First-principles data

monoclinic Li2AgH3 (#12)
functional: DFT (PBE)
cell volume: 217.8 Å³
number of formula units Z: 4

W3Al4 (I4/mmm)
functional: DFT (r2SCAN)
cell volume (14 atoms): 213.6 Å³
volume per atom: 15.26 Å³

orthorhombic LiYZrO4 (#36)
functional: DFT (r2SCAN)
unit cell volume: 331.8 Å³
number of formula units Z: 4

NbO2 (P21/c)
functional: optB86b-vdW
unit-cell volume: 212.8 Å³
number of atoms in the cell: 18

tetragonal Ba2TiSnO6 (#123)
functional: DFT (PBEsol)
unit cell volume: 133.2 Å³
number of atoms in the cell: 10
volume per atom: 13.32 Å³

tetragonal Mg6CoNiAu4 (#139)
functional: EAM (force field)
remark: doubtful: it relaxed to a cell whose proportions differ from the given one's by over 8%
unit cell volume: 439.4 Å³
number of formula units Z: 2

trigonal BaRuTeO6 (#149)
functional: SevenNet-l3i5 (machine-learned potential)
conventional cell volume: 143.2 Å³
number of formula units Z: 1

orthorhombic Ba2CdO3 (#71)
functional: DFT (r2SCAN)
volume of the unit cell: 226.1 Å³
number of atoms in the cell: 12
volume per atom: 18.84 Å³

tetragonal Nb3O4N2 (#86)
functional: DFT (r2SCAN)
unit cell volume: 427.3 Å³
number of formula units Z: 4
volume per atom: 11.87 Å³

orthorhombic LaScS3 (#62)
functional: DFT (PBE)
volume of the unit cell (Z = 4): 458.8 Å³

rhombohedral GeSnC2 (#160)
functional: PET-OMat-S (machine-learned potential)
conventional cell volume (hexagonal axes): 177.2 Å³
number of formula units Z: 3

monoclinic C6H6N2O4S (#4)
functional: r2SCAN+rVV10
volume of the conventional unit cell: 383.0 Å³
number of formula units Z: 2